compound, symmetry, theory, result
ordered Mg₀.₅Hg₀.₅Se, #115, r2SCAN+rVV10, unit cell volume (4 atoms) 109.8 Å³
Co4 Ir1 Pt1, #5, MACE-MPA-0 (machine-learned potential), unit cell volume (Z = 2) 151.3 Å³; volume per atom 12.61 Å³
Bi1 Br4 Hg1 Sn1 Tl1, #8, r2SCAN+D3(BJ), conventional cell volume 565.3 Å³; number of formula units Z 2
Ir1 K1 Se2, #160, TM, volume of the unit cell (hexagonal axes) 272.3 Å³; number of formula units Z 3